Calculated properties

Compound; Space group; Theory; Result
Pt3Cd3Al2; Pmm2; DFT-PBEsol; "conventional cell volume 131.1 Å³; number of formula units Z 1; volume per atom 16.38 Å³"
Ga2ZrBr6; P21/c; r2SCAN+rVV10; "conventional cell volume 544.0 Å³; number of formula units Z 2; volume per atom 30.22 Å³"
SnMg5Se4Te2; P3m1; WC; "conventional cell volume 366.2 Å³; number of formula units Z 1"
Li3LaP2; P-3m1; DFT-HSE06; "conventional cell volume 105.7 Å³; number of formula units Z 1"
antiperovskite Fe3RhN; -; DFT-PBE; "conventional cell volume 56.67 Å³; number of formula units Z 1"
CaMg2CdSe4; Fmmm; DFT-HSE06; "conventional cell volume 726.8 Å³; number of formula units Z 4; volume per atom 22.71 Å³"
FeSi2; Cmce; DFT-r2SCAN; "conventional cell volume (Z = 16) 586.6 Å³; volume per atom 12.22 Å³"
chalcopyrite MgSiAs2; I-42d; DFT (LDA); "conventional cell volume 364.9 Å³; number of formula units Z 4"
C3H6PN; P21/m; r2SCAN+D4; "conventional cell volume (Z = 2) 262.9 Å³; volume per atom 11.95 Å³"
SrMgRh2Ge2; P-3m1; PET-OMat-S (machine-learned potential); "conventional cell volume 118.7 Å³; number of atoms in the cell 6; volume per atom 19.78 Å³"
Fe9Si13O29(OH)9N; P1; r2SCAN+U+rVV10; conventional cell volume (Z = 1) 864.5 Å³
Nb2MoWS6Se2; P1; r2SCAN+D3(BJ); "conventional cell volume 229.9 Å³; number of formula units Z 1"
Sc2Pd3Si5; Ibam; DFT-r2SCAN; "conventional cell volume 641.2 Å³; number of atoms in the cell 40"
HfZrTi2P2; I4mm; DFT-r2SCAN; "conventional cell volume (12 atoms) 195.0 Å³; volume per atom 16.25 Å³"
Cu2SnHfO4; Cm; rev-vdW-DF2; "conventional cell volume (16 atoms) 217.9 Å³; volume per atom 13.62 Å³"
CaMg2Sb2; C2/m; PET-OMAD-S (machine-learned potential); "conventional cell volume (10 atoms) 276.9 Å³; volume per atom 27.69 Å³"
HfZr2Au; P4/mmm; r2SCAN+SOC; "conventional cell volume (4 atoms) 84.82 Å³; volume per atom 21.20 Å³"
RbTe; Pbam; PBEsol+D4+SOC; "conventional cell volume 292.1 Å³; number of atoms in the cell 8"
WNb3; P2/m; DFT (LDA); conventional cell volume (4 atoms) 66.67 Å³
ZnAlPSe; Pmc21; DFT-HSE06; conventional cell volume (Z = 4) 354.4 Å³
SrHfO3; Pnma; RPBE; "conventional cell volume (20 atoms) 286.6 Å³; volume per atom 14.33 Å³"
Ba2SiSe4; P21/m; r2SCAN+rVV10; "conventional cell volume 419.7 Å³; number of atoms in the cell 14; volume per atom 29.98 Å³"
KHgF3; Pm-3m; PET-MAD-S 1.6 (machine-learned potential); conventional cell volume (5 atoms) 92.20 Å³
Mo2CuRh; P4/mmm; BEEF-vdW; "conventional cell volume 57.98 Å³; number of atoms in the cell 4"